Calculated properties

We ran HSE on Y<sub>2</sub>RhSbO<sub>7</sub> (Imma) and found that its calculated lowest direct bandgap is 3.25 eV, its calculated SOC-corrected band gap is 2.75 eV and its calculated SOC-corrected minimum direct gap is 3.24 eV.